At the PBEsol+SOC level, B33 NiHf (Cmcm) shows an rms Fermi velocity of 0.38 ×10⁶ m/s, a logarithmic average phonon frequency ω$_{log}$ of 10 meV, a root-mean-square phonon energy ħω_2 weighted by electron–phonon coupling of 14 meV, a λ⟨(ħω)²⟩ of 77 meV², a phonon energy at 50% of the integrated e-ph coupling strength λ of 12 meV and a high-energy cut-off of the phonon spectrum of 30 meV.